Formula & Space group & System & Functional & Remark & Result \\
\hline
ordered ZnSe$_{0.875}$S$_{0.125}$ & #216 & sulfur-on-zinc antisite defect (S$_{\mathrm{Zn}}$), at (0.62, 0.62, 0.62), Wyckoff 16e, for the growth condition that minimizes the defect's E$_{f}$ & r2SCAN with HSE06 band edges & further charges may be stable & formation energy with Fermi level at valence band top (charge +2) 2.04 eV; formation energy with Fermi level at valence band top (charge +1) 1.96 eV; formation energy with Fermi level at valence band top (charge 0) 2.29 eV; formation energy with Fermi level at valence band top (charge -1) 3.87 eV; formation energy with Fermi level at valence band top (charge -2) 5.47 eV \\
beta-Al2TiO5 & Cmcm & N on O's site, site 4c at 0 0.24 0.25, in the growth that favours it most & r2SCAN with HSE06 band edges & - & formation energy with Fermi level at valence band top (charge 0) 2.89 eV; formation energy with Fermi level at valence band top (charge -1) 4.23 eV \\
Sr$_{6}$Sc$_{2}$Al$_{4}$O$_{15}$ & #5 & aluminum-site vacancy (V$_{\mathrm{Al}}$), 4c site at fractional coordinates (0.19, 0.04, 0.76), growth optimized for forming this defect & r2SCAN with HSE06 band edges & further charges may be stable & formation energy with Fermi level at valence band top (charge -3) 9.98 eV \\
ZnGa$_{2}$O$_{4}$ spinel & - & gallium-on-zinc antisite defect (Ga$_{\mathrm{Zn}}$), in the growth environment that most promotes this defect & r2SCAN with HSE06 band edges & further charges may be stable & formation energy with Fermi level at valence band top (charge +1) -3.74 eV; formation energy with Fermi level at valence band top (charge 0) 0.63 eV \\
YInF$_{6}$ & #225 & indium-on-yttrium antisite defect (In$_{\mathrm{Y}}$), in the growth environment that most promotes this defect & r2SCAN with HSE06 band edges & - & formation energy with Fermi level at valence band top (charge 0) -0.09 eV; formation energy with Fermi level at valence band top (charge -1) 7.63 eV; formation energy with Fermi level at valence band top (charge -2) 15.98 eV \\
Ge7Si25 & P1 & Sb on Ge's site, site 1a at 1.0 0.99 0.25, in the growth that favours it most & r2SCAN with HSE06 band edges & - & formation energy with Fermi level at valence band top (charge +1) 0.17 eV; formation energy with Fermi level at valence band top (charge 0) 1.21 eV \\
PtSnTe & #29 & selenium at the tellurium position (Se$_{\mathrm{Te}}$), in the growth environment that most promotes this defect & r2SCAN with HSE06 band edges & - & formation energy with Fermi level at valence band top (charge 0) 0.17 eV \\
hexagonal YInO$_{3}$ & #185 & yttrium-on-indium antisite defect (Y$_{\mathrm{In}}$), in the growth environment that most promotes this defect & r2SCAN with HSE06 band edges & - & formation energy with Fermi level at valence band top (charge 0) 0.39 eV \\